{"formula": "potassium aluminum sulfide (KAlS2)", "sg": "C2/c", "xc": "DFT-HSE06", "conventional cell volume (16 atoms) [Å³]": 441.1}
{"formula": "HfS2SnTe2", "sg": "P3m1", "xc": "rVV10", "unit cell volume (6 atoms) [Å³]": 167.4}
{"formula": "Ca3Ga3O14Sn2V", "sg": "P321", "xc": "DFT-PBEsol", "unit cell volume [Å³]": 294.4, "number of atoms in the cell": 23}
{"formula": "AlBCu2S4", "sg": "Aem2", "xc": "SevenNet-0 (machine-learned potential)", "unit-cell volume [Å³]": 526.7, "number of atoms in the cell": 32, "volume per atom [Å³]": 16.46}
{"formula": "Mn2RuPd4Pt5", "sg": "Cmmm", "xc": "DFT-r2SCAN", "unit cell volume [Å³]": 359.3, "number of formula units Z": 2}
{"formula": "C3N3Nb2W4", "sg": "P3m1", "xc": "r2SCAN+D3(BJ)-ATM+SOC", "volume of the unit cell (12 atoms) [Å³]": 126.5}
{"formula": "TiVO4", "sg": "Pmma", "xc": "r2SCAN+D3(BJ)-ATM", "volume of the unit cell (Z = 2) [Å³]": 133.3}
{"formula": "A15 Nb3Os", "sg": "Pm-3n", "xc": "DFT-PBE", "volume of the unit cell (8 atoms) [Å³]": 137.4, "volume per atom [Å³]": 17.18}
{"formula": "K4I3Cl", "sg": "Pm-3m", "xc": "DFT-PBEsol", "volume of the unit cell [Å³]": 320.4, "number of formula units Z": 1, "volume per atom [Å³]": 40.05}
{"formula": "silver copper palladium antimonide (AgCuPdSb)", "sg": "F-43m", "xc": "DFT-PBEsol", "cell volume [Å³]": 261.7, "number of atoms in the cell": 16}
{"formula": "lanthanum pyrosilicate", "sg": "P21/m", "xc": "r2SCAN+D3(BJ)-ATM", "cell volume V [Å³]": 323.3, "number of atoms in the cell": 22}
{"formula": "theta-Al2Cu", "xc": "DFT (LDA)", "cell volume (Z = 4) [Å³]": 168.1}
{"formula": "CsNiCoCl6", "sg": "P312", "xc": "r2SCAN+U+rVV10", "unit cell volume [Å³]": 247.1, "number of formula units Z": 1}
{"formula": "C3Ge3Si2", "sg": "R3m", "xc": "GFN1-xTB (tight binding)", "cell volume V (hexagonal axes, 24 atoms) [Å³]": 352.7, "volume per atom [Å³]": 14.70}
{"formula": "potassium yttrium oxide (KYO2)", "sg": "R-3m", "xc": "r2SCAN+rVV10", "volume of the conventional unit cell (hexagonal axes, 12 atoms) [Å³]": 190.0}
{"formula": "thallous arsenate", "sg": "P63", "xc": "DFT-r2SCAN", "unit cell volume (Z = 2) [Å³]": 344.2, "volume per atom [Å³]": 21.51}